r²SCAN predicts that PtLuP [P$\bar{6}$2m] has a magnetic moment of 0.00 μB/formula unit.

GGA-PBEsol gives CuAcSi [P6$_{3}$/mmc] a magnetic moment of 0.00 μB/formula unit.

HSE06+D3 gives ZnHgB$_{4}$C$_{16}$N$_{16}$ [P$\bar{3}$m1] a magnetic moment of 0.00 μB/formula unit.

r²SCAN predicts that RuTcTi$_{2}$ [Fm$\bar{3}$m] has a magnetic moment of 0.00 μB/formula unit.

r²SCAN gives AuV$_{3}$C$_{2}$ [P2/m] a magnetic moment of 0.00 μB/formula unit.

r²SCAN predicts that CaC$_{5}$H$_{2}$O$_{4}$N$_{2}$·H$_{2}$O [P2$_{1}$/c] has a magnetic moment of 0.00 μB/formula unit.

r²SCAN predicts that In$_{8}$Ag$_{33}$Sm$_{7}$ [F$\bar{4}$3m] (remark: 4f moments left out) has a magnetic moment of 0.00 μB/formula unit.

HSEsol gives VHfO$_{4}$ [Pc] (remark: another spin order may be lower) a magnetic moment of 1.00 μB/formula unit.

r2SCAN+rVV10 predicts that Ca$_{2}$Cs$_{3}$Cl$_{7}$ [I4/mmm] has a magnetic moment of 0.00 μB/formula unit.

r²SCAN predicts that PtMo$_{2}$N [P6$_{3}$/mmc] has a magnetic moment of 0.00 μB/formula unit.

r2SCAN+rVV10 predicts that SnCd$_{3}$As$_{2}$Te$_{2}$ [Pmc2$_{1}$] has a magnetic moment of 0.00 μB/formula unit.

r2SCAN+U gives CaCo12O19 [P63/mmc] a magnetic moment of 0.00 μB/formula unit.

r2SCAN+rVV10 predicts that β-krypton difluoride has a magnetic moment of 0.00 μB/formula unit.

r2SCAN+U predicts that BaCuVO$_{7}$P [Pnma] has a magnetic moment of 0.00 μB/formula unit.

r2SCAN+U gives Mo$_{2}$MnMgO$_{8}$ [C2/m] a magnetic moment of 0.00 μB/formula unit.

r²SCAN gives RuRh [P-3m1] a magnetic moment of 0.00 μB/formula unit.

PBEsol+SOC predicts that Pt$_{3}$Cr$_{2}$ [I4/mmm] (remark: doubtful; another spin order may be lower) has a magnetic moment of 0.70 μB/formula unit.

r²SCAN predicts that BaCs$_{2}$F$_{4}$ [Cmmm] has a magnetic moment of 0.00 μB/formula unit.

r²SCAN gives VMnTe$_{3}$ [P$\bar{3}$1c] a magnetic moment of 6.0 μB/formula unit.

r2SCAN+rVV10 gives Li2MgH4 [I4/mmm] a magnetic moment of 0.00 μB/formula unit.

PBEsol+SOC predicts that Ti2Mn2VNiAl2 [P-4m2] (remark: doubtful; another spin order may be lower) has a magnetic moment of 2.17 μB/formula unit.

PBEsol+U+SOC predicts that FeBi2F8 [C2/m] (remark: other calculations of this phase find no net moment) has a magnetic moment of 4.00 μB/formula unit.

DFT-LDA gives NiCoPt [P3m1] (remark: another spin order may be lower) a magnetic moment of 2.71 μB/formula unit.

HSE06+D3 gives C$_{16}$H$_{24}$F$_{4}$CuN$_{2}$ [C2] (remark: another spin order may be lower) a magnetic moment of 1.00 μB/formula unit.

HSE06+D3 predicts that La$_{2}$Te$_{2}$S [R$\bar{3}$m] has a magnetic moment of 0.00 μB/formula unit.

r²SCAN gives Be$_{3}$Zr$_{3}$Si$_{2}$B [Fdd2] a magnetic moment of 0.00 μB/formula unit.

HSE gives BeZn$_{3}$Se$_{4}$ [P$\bar{4}$3m] a magnetic moment of 0.00 μB/formula unit.

r²SCAN predicts that CoAgGe$_{2}$O$_{6}$ [C2/c] has a magnetic moment of 0.00 μB/formula unit.

r²SCAN predicts that GaPtOsMn [F$\bar{4}$3m] (remark: not the ground state) has a magnetic moment of 4.07 μB/formula unit.

r²SCAN gives TcTiSi$_{4}$ [P4/mmm] a magnetic moment of 0.00 μB/formula unit.

r²SCAN predicts that Al$_{3}$RuMn$_{2}$ [P4/mmm] (remark: another spin order may be lower) has a magnetic moment of 6.20 μB/formula unit.

r2SCAN+rVV10 gives RuY$_{2}$O$_{7}$ [Cm] (remark: the magnetic order is undecided) a magnetic moment of 0.00 μB/formula unit.